compound	symmetry	theory	density [g/cc]	energy relative to the most stable decomposition products [meV/atom]	cohesive energy [eV per atom]
Hg₂SiSe₄	I4̄	r2SCAN+rVV10	6.85	-9	2.81